Computed values

Crystal & Symmetry & Method & Formation energy from the elements [eV/atom] \\
\hline
C$_{5}$As$_{4}$ & R3c & optB88-vdW & 1.36 \\